First-principles data

HSE06 gives Cu₂GaS₃ (#9) a unit cell volume of 446.6 Å³ and a number of formula units Z of 4.
r²SCAN gives ScIn(BO3)2 (R-3) a unit cell volume (hexagonal axes, 30 atoms) of 307.5 Å³.
r²SCAN gives Sc3Ni7Si4 (C2/m) a conventional cell volume of 368.8 Å³ and a number of atoms in the cell of 28.
r²SCAN predicts that Ag₅Zn₄ (#139) has a cell volume of 286.5 Å³, a number of formula units Z of 2 and a volume per atom of 15.91 Å³.
HSE06+D3 gives YHBrI (#186) a unit cell volume (Z = 2) of 198.6 Å³ and a volume per atom of 24.83 Å³.
r²SCAN gives Ir₇Co (#139) a volume of the conventional unit cell of 222.7 Å³ and a number of atoms in the cell of 16.
r2SCAN+rVV10 gives Ti₃Pt₂NiGe₃ (#156) a unit cell volume (9 atoms) of 148.7 Å³.
r2SCAN+rVV10 gives In₄BiAs₃ (#121) a volume of the conventional unit cell of 485.1 Å³ and a number of formula units Z of 2.
SevenNet-0 (machine-learned potential) gives Ti₃Ru₃GeSi₂ (#189) a volume of the unit cell of 133.0 Å³ and a number of formula units Z of 1.
r²SCAN gives Nb₄Co₂Ag (#65) a cell volume of 216.3 Å³, a number of formula units Z of 2 and a volume per atom of 15.45 Å³.
MACE-MPA-0 (machine-learned potential) predicts that Cs₃Tl₂InO₆ (#12) has a unit cell volume (24 atoms) of 445.3 Å³ and a volume per atom of 18.55 Å³.
r2SCAN+rVV10 gives TlCu₃O₄ (#225) a volume of the conventional unit cell (Z = 8) of 788.5 Å³.
r2SCAN+rVV10 gives Cs6Pb2O5 (C2/m) a unit cell volume (Z = 2) of 749.3 Å³.
MACE-MPA-0 (machine-learned potential) gives Hf₂TaC₃ (#139) a unit cell volume of 144.2 Å³, a number of atoms in the cell of 12 and a volume per atom of 12.02 Å³.
optB86b-vdW gives W5Mo3 (P4/mmm) a conventional cell volume (8 atoms) of 125.7 Å³.
r2SCAN+rVV10 gives PdTeSe₄ (#12) a cell volume V of 298.9 Å³ and a number of formula units Z of 2.
r²SCAN gives Ti₃Nb₂Cr₂ (#12) a unit cell volume of 217.6 Å³, a number of atoms in the cell of 14 and a volume per atom of 15.54 Å³.
PET-MAD-S 1.6 (machine-learned potential) gives CsGeI₂Br (#47) a volume of the conventional unit cell of 196.4 Å³ and a number of formula units Z of 1.
r²SCAN gives Mn₂Fe₃Pd₃ (#115) a volume of the unit cell of 112.0 Å³ and a number of formula units Z of 1.
r²SCAN predicts that FePd2Ge3 (Pnma) has a conventional cell volume (Z = 4) of 367.4 Å³ and a volume per atom of 15.31 Å³.
PET-OMat-S (machine-learned potential) predicts that ordered PtGe₀.₂₅Si₀.₇₅ (#36) has a conventional cell volume of 502.3 Å³, a number of atoms in the cell of 32 and a volume per atom of 15.70 Å³.
PBEsol gives Pt₂AgCu (#225) a cell volume (16 atoms) of 233.2 Å³.
PET-MAD-S 1.6 (machine-learned potential) gives Au₂ClBr (#38) a cell volume of 177.7 Å³, a number of formula units Z of 2 and a volume per atom of 22.22 Å³.
r²SCAN predicts that Ga₄TeSeS₂ (#42) has a volume of the unit cell of 788.3 Å³ and a number of formula units Z of 4.